Calculated properties

At the r²SCAN level, calcium tungstate (I4₁/a) (600 K) shows a frequency below which phonons contribute 50% of κ_L of 60 1/cm and a frequency below which phonons contribute 90% of κ_L of 331 1/cm.
At the r²SCAN level, chalcopyrite zinc silicon phosphide (600 K) shows a frequency below which phonons contribute 50% of κ_L of 50 1/cm and a frequency below which phonons contribute 90% of κ_L of 116 1/cm.